Calculated properties

We ran r2SCAN meta-GGA on cubic PtRuZr2 (space group No. 225) and found that its flat-surface absorptance averaged over the solar spectrum is 38 %, its quasi-static Q_LSPR (−ε_1/ε_2) at 633 nm is 0.30, its reflectance R at λ = 633 nm is 47 % and its luminous transmittance in daylight (10 nm film) is 43 %.
When rhombohedral AsF12Na2Sb (space group No. 148) is calculated with a symmetry test for piezoelectricity, the maximum energy harvesting figure of merit e31,f²/ε is 0.0 GPa, the hydrostatic piezoelectric strain constant is 0.0 pC/N, the maximum shear piezoelectric coefficient is 0.0 pC/N and the maximum thickness-shear electromechanical coupling coefficient k² is 0.0 %.
When monoclinic sodium cuprate(III) (NaCuO2) (space group No. 12) is calculated with r2SCAN meta-GGA, the smallest principal value of the conduction-band effective mass tensor is 0.52 mₑ, the m*_e along the heaviest axis is 5.83 mₑ, the electron effective mass for density of states calculations is 2.03 mₑ, the energy separation to the next conduction band at the CBM is 5.00 eV, the minimum interband spacing to the next-higher band over near-edge electron states is 5.00 eV and the m_h* along the lightest direction is 1.79 mₑ.
When LaYO3 (space group P3m1) (at 3 GPa) is calculated with GGA-PBEsol, the lowest optical-branch frequency at the BZ center (negative for an imaginary mode) is 124.3 cm-1, the average κ_L at 300 K is 6.392 W/mK, the phonon thermal conductivity perpendicular to the c-axis at 300 K is 6.266 W/mK, the lattice thermal conductivity in the c direction at 300 K is 6.646 W/mK and the isotopically pure lattice thermal conductivity κ_pure at 300 K, averaged over x, y and z is 6.394 W/mK.